Calculated properties

Calculations on interstitial Si in Si2ON2 in Cmc21 (in the growth that favours it most) with r²SCAN with HSE06 band edges yield an energy of formation for net charge +3 with the electron chemical potential at the VBM of -0.99 eV, an energy of formation for net charge +2 with the electron chemical potential at the VBM of -0.49 eV, an energy of formation for net charge +1 with the electron chemical potential at the VBM of 2.15 eV, an energy of formation for net charge 0 with the electron chemical potential at the VBM of 6.04 eV and an energy of formation for net charge -1 with the electron chemical potential at the VBM of 10.76 eV.

Calculations on a Bi-on-S antisite defect in KBiS₂ (potassium bismuth sulfide) in #166 (in the growth limit that most favours this defect) with r²SCAN+rVV10 with HSE06 band edges (remark: further charges may be stable) yield an energy of formation for net charge +3 with the electron chemical potential at the VBM of -0.71 eV, an energy of formation for net charge +2 with the electron chemical potential at the VBM of 0.19 eV, an energy of formation for net charge +1 with the electron chemical potential at the VBM of 1.06 eV, an energy of formation for net charge 0 with the electron chemical potential at the VBM of 2.01 eV and an energy of formation for net charge -1 with the electron chemical potential at the VBM of 3.05 eV.

With r²SCAN+rVV10 with HSE06 band edges, we obtain for a S self-interstitial in tetradymite Bi₂Te₂S (in the growth limit that most favours this defect) (remark: further charges may be stable) an energy of formation for net charge +2 with the electron chemical potential at the VBM of 1.33 eV, an energy of formation for net charge +1 with the electron chemical potential at the VBM of 1.49 eV, an energy of formation for net charge 0 with the electron chemical potential at the VBM of 1.56 eV and an energy of formation for net charge -2 with the electron chemical potential at the VBM of 3.71 eV.

With r²SCAN with HSE06 band edges, we obtain for a Co atom occupying a Sc lattice site in CaSc₂S₄ in #62 (growth environment most conducive to this defect, lattice site 4c (0.09, 0.25, 0.9)) an energy of formation for net charge +2 with the electron chemical potential at the VBM of 1.67 eV, an energy of formation for net charge +1 with the electron chemical potential at the VBM of 1.01 eV, an energy of formation for net charge 0 with the electron chemical potential at the VBM of 1.20 eV, an energy of formation for net charge -1 with the electron chemical potential at the VBM of 2.25 eV and an energy of formation for net charge -2 with the electron chemical potential at the VBM of 4.39 eV.

With r²SCAN+rVV10 with HSE06 band edges, we obtain for interstitial Al in InAl3Sb4 in P-43m (in the growth that favours it most) (remark: further charges may be stable) an energy of formation for net charge +3 with the electron chemical potential at the VBM of 1.43 eV, an energy of formation for net charge +2 with the electron chemical potential at the VBM of 1.51 eV, an energy of formation for net charge +1 with the electron chemical potential at the VBM of 1.86 eV and an energy of formation for net charge 0 with the electron chemical potential at the VBM of 3.34 eV.

With r²SCAN with HSE06 band edges, we obtain for a La atom occupying a Ca lattice site in calcium metagermanate wollastonite (2i site at (0.26, 0.43, 0.71), under the growth conditions most favorable for the defect) an energy of formation for net charge +1 with the electron chemical potential at the VBM of -3.32 eV and an energy of formation for net charge -1 with the electron chemical potential at the VBM of 6.07 eV.

Calculations on Tm on Ba's site in BaZr4(PO4)6 in R-3 (in the growth that favours it most) with r²SCAN with HSE06 band edges yield an energy of formation for net charge +1 with the electron chemical potential at the VBM of -1.58 eV, an energy of formation for net charge 0 with the electron chemical potential at the VBM of 3.79 eV and an energy of formation for net charge -1 with the electron chemical potential at the VBM of 9.71 eV.

With r²SCAN+rVV10 with HSE06 band edges, we obtain for a F atom occupying a Se lattice site in Cd₂ZnSe₃ in #44 (Wyckoff site 2b, x = 0, y = 0.5, z = 0.72, growth conditions minimizing the defect formation energy) (remark: further charges may be stable) an energy of formation for net charge +1 with the electron chemical potential at the VBM of 0.01 eV and an energy of formation for net charge -1 with the electron chemical potential at the VBM of 3.32 eV.

Calculations on a Se-on-B antisite defect in ordered CuBSe₀.₅S₁.₅ in #5 (in the growth limit that most favours this defect) with r²SCAN with HSE06 band edges yield an energy of formation for net charge -2 with the electron chemical potential at the VBM of 6.75 eV and an energy of formation for net charge -3 with the electron chemical potential at the VBM of 9.07 eV.

With r²SCAN with HSE06 band edges, we obtain for a Eu atom occupying a La lattice site in stillwellite-type LaSiBO₅ in #144 (in the growth limit that most favours this defect) an energy of formation for net charge 0 with the electron chemical potential at the VBM of 0.11 eV and an energy of formation for net charge -1 with the electron chemical potential at the VBM of 3.61 eV.

With r²SCAN with HSE06 band edges, we obtain for a F atom occupying an O lattice site in baddeleyite (zirconium dioxide) (Wyckoff site 4e at 0.43, 0.17, 0.66, growth conditions giving the lowest defect formation energy) (remark: further charges may be stable) an energy of formation for net charge +1 with the electron chemical potential at the VBM of -4.31 eV and an energy of formation for net charge 0 with the electron chemical potential at the VBM of 0.49 eV.

With r²SCAN+rVV10 with HSE06 band edges, we obtain for a F atom occupying a Te lattice site in ordered Sn₀.₅Ge₀.₅Te in #160 (Wyckoff position 3a at (0, 0, 0.78), chemical potentials most favourable to the defect) (remark: further charges may be stable) an energy of formation for net charge +1 with the electron chemical potential at the VBM of 1.22 eV and an energy of formation for net charge -1 with the electron chemical potential at the VBM of 1.33 eV.

Calculations on a Mg atom occupying a Li lattice site in Li₄GeO₄ (lithium orthogermanate) in #63 (Wyckoff site 8e at 0.16, 0, 0, growth conditions giving the lowest defect formation energy) with r²SCAN with HSE06 band edges yield an energy of formation for net charge +1 with the electron chemical potential at the VBM of -2.64 eV and an energy of formation for net charge -1 with the electron chemical potential at the VBM of 8.52 eV.

Calculations on Zr on Tb's site in TbBi2O4Br in P4/mmm (in the growth that favours it most) with r²SCAN with HSE06 band edges yield an energy of formation for net charge +1 with the electron chemical potential at the VBM of -1.77 eV and an energy of formation for net charge 0 with the electron chemical potential at the VBM of 0.50 eV.

Calculations on a Si atom occupying a B lattice site in RbZn₄(BO₃)₃ in #13 (at (0.19, 0.15, 0.95), Wyckoff 4g, synthesis conditions most conducive to this defect) with r²SCAN with HSE06 band edges (remark: further charges may be stable) yield an energy of formation for net charge +1 with the electron chemical potential at the VBM of -1.81 eV and an energy of formation for net charge -1 with the electron chemical potential at the VBM of 5.10 eV.

Calculations on an Al self-interstitial in Y₃Al₅O₁₂ garnet (in the growth limit that most favours this defect) with r²SCAN with HSE06 band edges (remark: further charges may be stable) yield an energy of formation for net charge +3 with the electron chemical potential at the VBM of -8.49 eV, an energy of formation for net charge +2 with the electron chemical potential at the VBM of -3.42 eV and an energy of formation for net charge +1 with the electron chemical potential at the VBM of 1.96 eV.